With PET-OMAD-S (machine-learned potential), we obtain for TiMoCN [No. 160] a unit cell volume (hexagonal axes) of 117.5 Å³ and a number of atoms in the cell of 12.

Calculations on LiAgO$_{2}$ (lithium silver oxide) [No. 14] with r2SCAN+rVV10 yield a unit cell volume (Z = 2) of 88.00 Å³ and a volume per atom of 11.00 Å³.

With r2SCAN, we obtain for the Na-Mg-In compound NaMg$_{3}$In$_{2}$ [No. 123] a unit cell volume of 142.9 Å³ and a number of atoms in the cell of 6.

Calculations on Sn$_{2}$SSe [No. 227] with PBE yield a unit cell volume of 1685 Å³ and a number of formula units Z of 16.

With LDA, we obtain for LiYS$_{2}$ (lithium yttrium sulfide) [No. 141] a unit cell volume of 307.8 Å³, a number of formula units Z of 4 and a volume per atom of 19.24 Å³.

With HSE06, we obtain for BaPbHf$_{2}$O$_{6}$ (barium lead hafnium oxide) [No. 225] a unit cell volume of 573.2 Å³, a number of atoms in the cell of 40 and a volume per atom of 14.33 Å³.

With r2SCAN, we obtain for MnZr$_{2}$N$_{3}$ (manganese zirconium nitride) [No. 71] a unit cell volume of 132.8 Å³ and a number of formula units Z of 2.

Calculations on the Mg-Pt-In compound MgPt$_{2}$In [No. 123] with MACE-MPA-0 (machine-learned potential) yield a unit cell volume of 67.58 Å³ and a number of atoms in the cell of 4.